Simulation summary

## hexagonal cobalt(II) telluride (CoTe) (space group P6₃/mmc, No. 194)
GGA-PBE results
conventional cell volume (Z = 2): 70.19 Å³

## Mn2CSb (space group P63/mmc)
GGA-PBEsol results
volume of the conventional unit cell (Z = 2): 101.2 Å³

## hexagonal AgIn (space group P6₃/mmc, No. 194)
HSE06 results
unit cell volume (Z = 2): 92.72 Å³

## tetragonal RhSi₂ (space group I4/mcm, No. 140)
vdW-DF3-opt1 results
unit-cell volume (12 atoms): 169.7 Å³
volume per atom: 14.14 Å³

## PbGeSi2O8 (space group C2/m)
r²SCAN results
cell volume V: 229.7 Å³
number of atoms in the cell: 24
volume per atom: 9.569 Å³

## orthorhombic W₂InGaO₈ (space group Imm2, No. 44)
MACE-MPA-0 (machine-learned potential) results
cell volume V: 287.6 Å³
number of atoms in the cell: 24

## CsLaTe2 (space group P63/mmc)
MACE-MPA-0 (machine-learned potential) results
volume of the unit cell: 355.2 Å³
number of formula units Z: 2

## rhombohedral Pb₃HgSnS₅ (space group R3m, No. 160)
HSE06 results
unit cell volume (hexagonal axes, 30 atoms): 747.3 Å³
volume per atom: 24.91 Å³

## monoclinic LiLu₅S₈ (space group C2/m, No. 12)
r²SCAN results
volume of the conventional unit cell: 634.8 Å³
number of atoms in the cell: 28

## monoclinic CaPbCdO₂Cl₂ (space group Cm, No. 8)
GGA-PBEsol results
volume of the unit cell (Z = 2): 284.4 Å³

## Mn2Cu3Si (space group P63/mmc)
r²SCAN results
unit-cell volume: 154.0 Å³
number of atoms in the cell: 12

## orthorhombic HfPtSi (space group Pnma, No. 62)
PET-MAD-S 1.6 (machine-learned potential) results
cell volume V (Z = 4): 192.0 Å³
volume per atom: 16.00 Å³

## monoclinic Ba₂V₄Te₃O₁₈ (space group C2/c, No. 15)
r2SCAN+rVV10 results
unit cell volume: 1593 Å³
number of atoms in the cell: 108

## tetragonal Tl₂OsBr₆ (space group I4/m, No. 87)
r²SCAN results
cell volume V: 554.6 Å³
number of atoms in the cell: 18

## hexagonal platinum(IV) sulfide (PtS₂) (space group P6₃mc, No. 186)
optB86b-vdW results
unit cell volume (6 atoms): 115.6 Å³
volume per atom: 19.26 Å³

## TbCo3Ga2 (space group P6/mmm)
GGA-PBE results
volume of the conventional unit cell: 268.4 Å³
number of atoms in the cell: 18

## tetragonal TaOsPt₄Si (space group P4/mmm, No. 123)
r²SCAN results
volume of the conventional unit cell (7 atoms): 107.4 Å³

## cubic cesium perchlorate (CsClO₄) (space group P4̄3m, No. 215)
HSE06 results
unit-cell volume: 135.2 Å³
number of formula units Z: 1
volume per atom: 22.53 Å³

## monoclinic Li₄Pd₅O₁₂ (space group C2/c, No. 15)
PBE0 results
unit cell volume: 894.6 Å³
number of atoms in the cell: 84

## Ge8S3Se4Te (space group P4/mmm)
PET-MAD-S 1.6 (machine-learned potential) results
unit cell volume (16 atoms): 353.8 Å³
volume per atom: 22.11 Å³

## tetragonal digallium pentatelluride (Ga₂Te₅) (space group I4/m, No. 87)
vdW-DF-C09 results
volume of the unit cell (Z = 2): 430.5 Å³

## RhPtNiGa (space group F-43m)
r²SCAN results
unit cell volume: 213.5 Å³
number of formula units Z: 4

## rhombohedral Zr₃Si₃N₈ (space group R3, No. 146)
PET-OMat-S (machine-learned potential) results
conventional cell volume (hexagonal axes): 505.9 Å³
number of formula units Z: 3

## monoclinic Ba₂Pt₂Ga₂SnPbGe₂ (space group C2, No. 5)
r²SCAN results
volume of the conventional unit cell: 478.8 Å³
number of formula units Z: 2
volume per atom: 23.94 Å³